Simulation summary

r2SCAN predicts that YSrAsS [P4/mmm] has a net magnetic moment of 0.0 μB per atom.
r²SCAN+rVV10 predicts that K5Cs2O2I3 [I4/mmm] has a net magnetic moment of 0.0 μB per atom.
optB86b-vdW gives thallium dihydrogen phosphate [P1] a net magnetic moment of 0.0 μB per atom.
r2SCAN predicts that Sr2NbSbO6 [R-3] has a net magnetic moment of 0.0 μB per atom.
r²SCAN+U predicts that FeCaO2 [I4_1/amd] has a net magnetic moment of 0.0 μB per atom.
r²SCAN+rVV10 predicts that ArNiF4 [P21/c] has a net magnetic moment of 0.2 μB per atom.
r²SCAN+U predicts that Ra2GdWO6 [Cmc21] has a net magnetic moment of 0.0 μB per atom.
r²SCAN+rVV10 predicts that RbCsI3 [Cmmm] has a net magnetic moment of 0.0 μB per atom.
r2SCAN predicts that Al3CoO6 [Pc] has a net magnetic moment of 0.0 μB per atom.
r²SCAN+rVV10 predicts that InLiBr4 [I-4] has a net magnetic moment of 0.0 μB per atom.
r²SCAN+rVV10 gives RbHTe [Pmc2_1] a net magnetic moment of 0.0 μB per atom.
r2SCAN gives PtLiH3 [Pm-3m] a net magnetic moment of 0.0 μB per atom.
r2SCAN predicts that Nb2Pr3N6 [I4/mmm] (remark: 4f moments left out) has a net magnetic moment of 0.0 μB per atom.
r2SCAN predicts that Th3Ir2AuGa3 [P-62m] has a net magnetic moment of 0.0 μB per atom.
r²SCAN+rVV10 gives silver tetrabromoaluminate [P-42c] a net magnetic moment of 0.0 μB per atom.
PBE predicts that AlZn2Y2 [Immm] has a net magnetic moment of 0.0 μB per atom.
rev-vdW-DF2 gives cubic cesium lead fluoride [Pm-3m] a net magnetic moment of 0.0 μB per atom.
r2SCAN gives NiBa2H6 [Cmce] a net magnetic moment of 0.0 μB per atom.
r²SCAN+rVV10 gives Sr2GaNbO6 [R-3m] a net magnetic moment of 0.0 μB per atom.
r2SCAN gives CuPtZr [Pnma] a net magnetic moment of 0.0 μB per atom.
r²SCAN+U predicts that Mn2Ra5O9 [Imm2] has a net magnetic moment of 0.0 μB per atom.
r2SCAN gives CuMgAs [F-43m] a net magnetic moment of 0.0 μB per atom.
SCAN predicts that α-chromium(III) oxide (under 10 GPa) has a net magnetic moment of 0.0 μB per atom.
r2SCAN gives Be2CuIr [Fm-3m] a net magnetic moment of 0.0 μB per atom.